DFT results

formula	symmetry	theory	remark	result
BaLuFe4O7	P21	r²SCAN+U and HSE06	signs depend on the cell's orientation	piezoelectric coefficient e14 0.25 C/m2; piezoelectric coefficient e16 -0.63 C/m2; piezoelectric coefficient e21 -0.50 C/m2; piezoelectric coefficient e22 -0.06 C/m2; piezoelectric coefficient e23 0.50 C/m2; piezoelectric coefficient e25 0.46 C/m2
Zn4P6N12Te	I-43m	DFT (r2SCAN)	signs depend on the cell's orientation	piezoelectric coefficient e14 0.13 C/m2
Zn3BeTe4	I-42m	r²SCAN+rVV10 and r²SCAN	signs depend on the cell's orientation	piezoelectric coefficient e14 0.07 C/m2; piezoelectric coefficient e36 0.08 C/m2
orthorhombic ScNbPt2Sn2	No. 31	DFT (r2SCAN)	signs depend on the cell's orientation	piezoelectric coefficient e15 0.18 C/m2; piezoelectric coefficient e24 -0.13 C/m2; piezoelectric coefficient e31 0.11 C/m2; piezoelectric coefficient e32 -0.16 C/m2; piezoelectric coefficient e33 0.03 C/m2
orthorhombic ScNbO4	No. 30	DFT (r2SCAN)	signs depend on the cell's orientation	piezoelectric coefficient e15 0.31 C/m2; piezoelectric coefficient e24 2.33 C/m2; piezoelectric coefficient e31 0.54 C/m2; piezoelectric coefficient e32 0.95 C/m2; piezoelectric coefficient e33 1.27 C/m2
triclinic CeHf7O16	No. 1	DFT (r2SCAN)	signs depend on the cell's orientation	piezoelectric coefficient e31 0.30 C/m2; piezoelectric coefficient e32 -0.02 C/m2; piezoelectric coefficient e33 0.35 C/m2; piezoelectric coefficient e34 -0.18 C/m2; piezoelectric coefficient e35 -0.09 C/m2; piezoelectric coefficient e36 0.09 C/m2
trigonal BaMoSbO6	No. 149	r²SCAN+U and HSE06	signs depend on the cell's orientation	piezoelectric coefficient e14 0.06 C/m2; piezoelectric coefficient e22 -0.04 C/m2
chalcopyrite LiInSe2	No. 122	r²SCAN+rVV10 and r²SCAN	signs depend on the cell's orientation	piezoelectric coefficient e14 0.15 C/m2; piezoelectric coefficient e36 0.18 C/m2
tetragonal Zr2Pd2AlSb	No. 122	DFT (r2SCAN)	signs depend on the cell's orientation	piezoelectric coefficient e14 -0.30 C/m2; piezoelectric coefficient e36 -0.26 C/m2
triclinic Ba(AsF6)2	No. 1	r²SCAN+rVV10 and r²SCAN	signs depend on the cell's orientation	piezoelectric coefficient e21 -0.06 C/m2; piezoelectric coefficient e22 0.13 C/m2; piezoelectric coefficient e23 0.00 C/m2; piezoelectric coefficient e24 -0.01 C/m2; piezoelectric coefficient e25 -0.02 C/m2; piezoelectric coefficient e26 0.00 C/m2
monoclinic SiPN3	No. 4	DFT (r2SCAN)	signs depend on the cell's orientation	piezoelectric coefficient e14 -0.07 C/m2; piezoelectric coefficient e16 0.09 C/m2; piezoelectric coefficient e21 -0.03 C/m2; piezoelectric coefficient e22 -0.07 C/m2; piezoelectric coefficient e23 -0.43 C/m2; piezoelectric coefficient e25 0.01 C/m2
triclinic SrWN3	No. 1	DFT (r2SCAN)	signs depend on the cell's orientation	piezoelectric coefficient e31 0.74 C/m2; piezoelectric coefficient e32 -0.12 C/m2; piezoelectric coefficient e33 1.07 C/m2; piezoelectric coefficient e34 -0.44 C/m2; piezoelectric coefficient e35 -0.34 C/m2; piezoelectric coefficient e36 0.06 C/m2
2H-SiC	P63mc	DFT (r2SCAN)	signs depend on the cell's orientation	piezoelectric coefficient e15 -0.02 C/m2; piezoelectric coefficient e31 -0.13 C/m2; piezoelectric coefficient e33 0.33 C/m2
monoclinic Ag2TeSe2S	No. 9	r²SCAN+rVV10 and r²SCAN	signs depend on the cell's orientation	piezoelectric coefficient e31 -0.81 C/m2; piezoelectric coefficient e32 -0.74 C/m2; piezoelectric coefficient e33 -1.30 C/m2; piezoelectric coefficient e35 0.38 C/m2
SrAlSi5O2N7	P1	DFT (r2SCAN)	signs depend on the cell's orientation	piezoelectric coefficient e21 -1.05 C/m2; piezoelectric coefficient e22 1.05 C/m2; piezoelectric coefficient e23 -0.24 C/m2; piezoelectric coefficient e24 1.53 C/m2; piezoelectric coefficient e25 -0.12 C/m2; piezoelectric coefficient e26 0.47 C/m2
triclinic TeS	No. 1	r²SCAN+rVV10 and r²SCAN	signs depend on the cell's orientation	piezoelectric coefficient e11 -1.41 C/m2; piezoelectric coefficient e12 0.31 C/m2; piezoelectric coefficient e13 -0.34 C/m2; piezoelectric coefficient e14 -0.23 C/m2; piezoelectric coefficient e15 0.12 C/m2; piezoelectric coefficient e16 0.15 C/m2